| compound | space group | theory | remark | net moment [μB/formula unit] |
|---|---|---|---|---|
| perovskite TiYO₃ | Pnma | DFT-r2SCAN | - | 1.0 |
| HfRuFeGa | F-43m | DFT-PBEsol | another spin order may be lower | 0.83 |